{"compound": "BiGaO3 (001) [Pcca]/Sb2S3 (100) [Pnma] heterointerface", "method": "r2SCAN+rVV10 with HSE06 band edges", "valence-band edge of BiGaO3 above that of Sb2S3 [eV]": -1.53, "conduction-band edge of BiGaO3 above that of Sb2S3 [eV]": -0.37}
{"compound": "Fd-3m C(110) on P3121 Te(10-10)", "method": "r2SCAN+rVV10 with HSE06 band edges", "valence-band edge of C above that of Te [eV]": -1.57, "conduction-band edge of C above that of Te [eV]": 3.33}
{"compound": "Pm-3m KZnF3(100) on I-42m Cu2CdSnS4(001)", "method": "r2SCAN+rVV10 with HSE06 band edges", "valence-band edge of KZnF3 above that of Cu2CdSnS4 [eV]": -2.33, "conduction-band edge of KZnF3 above that of Cu2CdSnS4 [eV]": 2.97}
{"compound": "HfO2 (100) [P42/nmc]/In2O3 (110) [Ia-3] heterointerface", "method": "r2SCAN+rVV10 with HSE06 band edges", "valence-band edge of HfO2 above that of In2O3 [eV]": 0.08, "conduction-band edge of HfO2 above that of In2O3 [eV]": 3.79}
{"compound": "SrCl2 (110) [Fm-3m]/ZrO2 (110) [Fm-3m] heterointerface, lattice match 2", "method": "r2SCAN+rVV10 with HSE06 band edges", "valence-band edge of SrCl2 above that of ZrO2 [eV]": -0.872, "conduction-band edge of SrCl2 above that of ZrO2 [eV]": 0.780}
{"compound": "RbTmO2 (10-14) [R-3m]/InNbO4 (110) [P2/c] heterointerface", "method": "r2SCAN+rVV10 with HSE06 band edges", "remark": "4f levels left out", "valence-band edge of RbTmO2 above that of InNbO4 [eV]": 1.24, "conduction-band edge of RbTmO2 above that of InNbO4 [eV]": 1.49}
{"compound": "BaTiO3 (110) [P4mm]/CuInS2 (101) [I-42d] heterointerface, lattice match 2", "method": "r2SCAN+rVV10 with HSE06 band edges", "valence-band edge of BaTiO3 above that of CuInS2 [eV]": -2.45, "conduction-band edge of BaTiO3 above that of CuInS2 [eV]": -0.354}
{"compound": "Dy2O3 (110) [Ia-3]/LaAlO3 (110) [Pm-3m] heterointerface", "method": "r2SCAN+rVV10 with HSE06 band edges", "remark": "4f levels left out", "valence-band edge of Dy2O3 above that of LaAlO3 [eV]": 0.21, "conduction-band edge of Dy2O3 above that of LaAlO3 [eV]": 0.83}
{"compound": "R-3m YOF(0001) on Cccm SrGa2Te4(010)", "method": "r2SCAN+rVV10 with HSE06 band edges", "valence-band edge of YOF above that of SrGa2Te4 [eV]": -3.78, "conduction-band edge of YOF above that of SrGa2Te4 [eV]": 2.03}
{"compound": "Fm-3m YN(100) on Pnna GeAsSe(001)", "method": "r2SCAN+rVV10 with HSE06 band edges", "valence-band edge of YN above that of GeAsSe [eV]": 1.13, "conduction-band edge of YN above that of GeAsSe [eV]": -0.08}
{"compound": "BaTiO3 (010) [Amm2]/YScO3 (001) [Pnma] heterointerface", "method": "r2SCAN+rVV10 with HSE06 band edges", "valence-band edge of BaTiO3 above that of YScO3 [eV]": -0.536, "conduction-band edge of BaTiO3 above that of YScO3 [eV]": -3.32}
{"compound": "CaZnF4 (001) [I41/a]/InGaN2 (010) [Pmc21] [wurtzite (10-10)] heterointerface", "method": "r2SCAN+rVV10 with HSE06 band edges", "valence-band edge of CaZnF4 above that of InGaN2 [eV]": -4.97, "conduction-band edge of CaZnF4 above that of InGaN2 [eV]": 1.25}
{"compound": "TlF3 (101) [Pnma]/SrO (100) [Fm-3m] heterointerface", "method": "r2SCAN+rVV10 with HSE06 band edges", "valence-band edge of TlF3 above that of SrO [eV]": -3.36, "conduction-band edge of TlF3 above that of SrO [eV]": -4.89}
{"compound": "Sr2Ta2O7 (010) [Cmcm]/VFeSb (110) [F-43m] heterointerface", "method": "r2SCAN+rVV10 with HSE06 band edges", "valence-band edge of Sr2Ta2O7 above that of VFeSb [eV]": -3.56, "conduction-band edge of Sr2Ta2O7 above that of VFeSb [eV]": -0.652}
{"compound": "ZnS (110) [F-43m]/SiGe (110) [F-43m] heterointerface, lattice match 2", "method": "HSE06 hybrid DFT", "remark": "this method missed its lab check", "valence-band edge of ZnS above that of SiGe [eV]": -2.13}
{"compound": "YAlO3 (100) [Pnma]/InP (110) [F-43m] heterointerface", "method": "r2SCAN+rVV10 with HSE06 band edges", "valence-band edge of YAlO3 above that of InP [eV]": -2.91, "conduction-band edge of YAlO3 above that of InP [eV]": 3.06}